Computed values

Q: What does DFT (r2SCAN) give for CuO (P4<sub>2</sub>/mmc)?
A: The average spin moment per Cu atom including induced moments is 0.82 Bohr magnetons.

Task: estimate the r²SCAN+rVV10 result for DyO<sub>2</sub>H<sub>2</sub>Cl (P2<sub>1</sub>/m).
Answer: m<sub>e</sub>* at 6° from [101] 0.72 mₑ, electron effective mass m<sub>e</sub>* along the b direction 0.86 mₑ and m<sub>e</sub>* at 11° from [10−1] 1.7 mₑ